Fe2CaSiC (112) surface (No. 63) / r2SCAN / work function 3.84 eV
Cr2VP3 (10-10) surface (No. 193) / r2SCAN / work function 4.86 eV